DFT results

Cs3LiCo2Br8 (P-3m1) / r²SCAN+U+rVV10 / total spin moment: 0.00 μB per formula unit
RuOsP<sub>8</sub> (P2<sub>1</sub>) / DFT-r2SCAN / total spin moment per formula unit: 0.00 μB
CuMnP (P-62m) / WC (remark: other calculations of this phase find no net moment) / total magnetic moment per formula unit: 1.59 μB
CoAl<sub>3</sub> (P-3m1) / DFT-r2SCAN (remark: another spin order may be lower) / total magnetic moment: 0.86 μB per formula unit
Hf2CN (R-3m) / DFT-r2SCAN / total magnetic moment: 0.00 μB per formula unit
MnNiGa4 (P4/mmm) / WC (remark: another spin order may be lower) / magnetic moment: 2.37 μB per formula unit
MoSn<sub>2</sub>O<sub>6</sub> (P4<sub>2</sub>/mnm) / DFT (LDA) (remark: other calculations of this phase find no net moment) / total spin moment per formula unit: 1.12 μB
Th<sub>2</sub>AsS (R-3m) / DFT-r2SCAN / magnetic moment: 0.00 μB per formula unit
Cd<sub>3</sub>(OH)BrCl<sub>4</sub> (R-3m) / HSE06+D3 / magnetic moment per formula unit: 0.00 μB
SrCu2O4 (I41/amd) / DFT-HSE06 / total spin moment per formula unit: 0.00 μB
Hf<sub>2</sub>TiW<sub>3</sub> (P6<sub>3</sub>/mmc) / DFT-r2SCAN / magnetic moment: 0.00 μB per formula unit
BeTi(AsO<sub>4</sub>)<sub>2</sub> (I-4) / DFT-HSE06 / magnetic moment per formula unit: 0.00 μB
calcite-type CoCO<sub>3</sub> / optB86b-vdW (remark: in its own antiferromagnetic order) / magnetic moment: 0.00 μB/formula unit
Cs2Sc4O7 (Cmc21) / r²SCAN+rVV10 / net moment per formula unit: 0.00 μB
K<sub>2</sub>PbMgI<sub>6</sub> (P312) / r²SCAN+rVV10 / total magnetic moment: 0.00 μB/formula unit
CoCu (R-3m) / DFT-r2SCAN / magnetic moment: 1.81 μB/formula unit
LaTiO3 (R-3c) / r²SCAN+U / total spin moment per formula unit: 0.00 μB
RbSr<sub>2</sub>PuBr<sub>8</sub> (P2/m) / r²SCAN+rVV10 / magnetic moment: 5.00 μB per formula unit
MoCo8 (I4/mmm) / DFT-PBEsol / total magnetic moment per formula unit: 8.91 μB
CoU<sub>2</sub>O<sub>6</sub> (P321) / DFT-HSE06 / magnetic moment: 1.00 μB/formula unit
β-Tm<sub>2</sub>Si<sub>2</sub>O<sub>7</sub> / N12-SX (remark: not the ground state) / net magnetic moment: 4.00 μB/formula unit
CrPd<sub>4</sub> (I4/m) / r²SCAN+rVV10 (remark: not the ground state) / total magnetic moment: 3.51 μB per formula unit
Al<sub>10</sub>Ge<sub>2</sub>O<sub>19</sub> (Cmc2<sub>1</sub>) / DFT-r2SCAN / total magnetic moment: 0.00 μB per formula unit
EuGe<sub>2</sub> (I4/mmm) / DFT-r2SCAN (remark: another spin order may be lower) / magnetic moment: 6.81 μB/formula unit